DFT results

LDA gives SrRh2P2 (No. 139) a wavenumber of the lowest-lying optical phonon at the Brillouin zone centre (negative if imaginary) of 100.9 cm-1. GGA-PBEsol predicts that IrAsTe (No. 31) (+2% biaxial strain in the (100) plane, other dimensions held) has a wavenumber of the lowest-lying optical phonon at the Brillouin zone centre (negative if imaginary) of 93.50 cm-1. rVV10 gives LuScSe2BrCl (No. 25) a wavenumber of the lowest-lying optical phonon at the Brillouin zone centre (negative if imaginary) of 56.15 cm-1. BEEF-vdW gives tetragonal Cu2CdGeSe4 (+1.6% uniaxial strain along [100]) a wavenumber of the lowest-lying optical phonon at the Brillouin zone centre (negative if imaginary) of 43.80 cm-1. PBEsol+D3 predicts that zinc-blende HgSe (F-43m) (+2% biaxial strain in the (110) plane, other dimensions held) has a wavenumber of the lowest-lying optical phonon at the Brillouin zone centre (negative if imaginary) of 124.3 cm-1. r²SCAN predicts that KBaHgSb (No. 216) has a wavenumber of the lowest-lying optical phonon at the Brillouin zone centre (negative if imaginary) of 44.60 cm-1, a lattice thermal conductivity (κ_xx + κ_yy + κ_zz)/3 at 300 K of 0.521 W/m·K and a κ_l,avg (300 K, no isotope scattering) of 0.522 W/m·K. GGA-PBEsol gives Hg4SSeTe2 (No. 121) a wavenumber of the lowest-lying optical phonon at the Brillouin zone centre (negative if imaginary) of 17.72 cm-1. GGA-PBEsol gives Pb4S6SeTe (No. 160) a wavenumber of the lowest-lying optical phonon at the Brillouin zone centre (negative if imaginary) of 17.96 cm-1. GGA-PBEsol gives HgRhF6 (No. 148) a wavenumber of the lowest-lying optical phonon at the Brillouin zone centre (negative if imaginary) of 101.1 cm-1. SevenNet-l3i5 (machine-learned potential) predicts that Rh5RuAl6 (Cmmm) has a wavenumber of the lowest-lying optical phonon at the Brillouin zone centre (negative if imaginary) of 90.82 cm-1. GGA-PBEsol gives TiRhCuGa (No. 216) (+2.4% biaxial strain in the (111) plane, other dimensions held) a wavenumber of the lowest-lying optical phonon at the Brillouin zone centre (negative if imaginary) of 89.12 cm-1. MACE-MPA-0 (machine-learned potential) predicts that InAlWO6 (No. 163) has a wavenumber of the lowest-lying optical phonon at the Brillouin zone centre (negative if imaginary) of 90.98 cm-1. GGA-PBEsol predicts that KAgMgS2 (No. 13) has a wavenumber of the lowest-lying optical phonon at the Brillouin zone centre (negative if imaginary) of 44.14 cm-1, a mean clamped-ion dielectric constant of 4.543 and an isotropically averaged refractive index n(λ → ∞) of 2.131. WC predicts that Rb2AuCl (P4/mmm) has a wavenumber of the lowest-lying optical phonon at the Brillouin zone centre (negative if imaginary) of 52.84 cm-1. r²SCAN predicts that La2Rh3Ge (No. 166) (-4.5% biaxial strain in the (0001) plane) has a wavenumber of the lowest-lying optical phonon at the Brillouin zone centre (negative if imaginary) of 61.49 cm-1. MACE-MPA-0 (machine-learned potential) gives Sc2Zr2Au (No. 139) a wavenumber of the lowest-lying optical phonon at the Brillouin zone centre (negative if imaginary) of 64.94 cm-1. PET-OMat-S (machine-learned potential) predicts that Ga2AlN2As (No. 44) has a wavenumber of the lowest-lying optical phonon at the Brillouin zone centre (negative if imaginary) of 118.3 cm-1. GGA-PBEsol predicts that Ca2MgAg4Al3 (No. 115) has a wavenumber of the lowest-lying optical phonon at the Brillouin zone centre (negative if imaginary) of 50.12 cm-1. MACE-MPA-0 (machine-learned potential) predicts that SrInB2O6 (No. 148) has a wavenumber of the lowest-lying optical phonon at the Brillouin zone centre (negative if imaginary) of 91.72 cm-1. r²SCAN gives Li2LaGaO4 (No. 121) (on the lattice of Li2LaAlO4) a wavenumber of the lowest-lying optical phonon at the Brillouin zone centre (negative if imaginary) of 174.5 cm-1, a mean clamped-ion dielectric constant of 3.765, an isotropically averaged refractive index n(λ → ∞) of 1.940 and a birefringence n_∥ − n_⊥ relative to the optic axis of 0.018. GGA-PBEsol gives Sr2IrZn (No. 160) a wavenumber of the lowest-lying optical phonon at the Brillouin zone centre (negative if imaginary) of 80.70 cm-1, a phonon-induced electrical resistivity parallel to the basal plane at 300 K of 25.23 uOhm cm, a c-axis resistivity due to electron-phonon scattering at 300 K of 24.72 uOhm cm, an e-ph coupling constant of 0.308 and an electron MFP at 300 K of 8.179 nm. r²SCAN predicts that CuZn2AlTe4 (No. 121) has a wavenumber of the lowest-lying optical phonon at the Brillouin zone centre (negative if imaginary) of 59.75 cm-1, a lattice thermal conductivity (κ_xx + κ_yy + κ_zz)/3 at 300 K of 11.36 W/m·K, a κ_L (⊥ c, 300 K) of 11.38 W/m·K, a c-axis lattice thermal conductivity at 300 K of 11.32 W/m·K and a κ_l,avg (300 K, no isotope scattering) of 11.68 W/m·K. GGA-PBEsol predicts that Mg3Cd3Se5Te (No. 156) (-1.6% uniaxial strain along [0001]) has a wavenumber of the lowest-lying optical phonon at the Brillouin zone centre (negative if imaginary) of 21.13 cm-1. PET-OMat-S (machine-learned potential) predicts that InBiO2 (No. 194) (-1.2% biaxial strain in the (11-20) plane) has a wavenumber of the lowest-lying optical phonon at the Brillouin zone centre (negative if imaginary) of 25.55 cm-1.